DFT results

[DFT-r2SCAN] CeNi5 in P6/mmm: width of hyperbolic range = 0.00 eV, mean interband ε2 from 800 to 2500 nm = 59
[DFT-r2SCAN] Hf4C2SbAs in P-6m2: width of hyperbolic range = 0.00 eV, mean interband ε2 from 800 to 2500 nm = 36
[DFT-r2SCAN] Ba2AgSn7 in P-4m2: width of hyperbolic range = 0.35 eV, mean interband ε2 from 800 to 2500 nm = 28
[DFT-r2SCAN] Sc2Ga3 in Fdd2: width of hyperbolic range = 0.00 eV, mean interband ε2 from 800 to 2500 nm = 38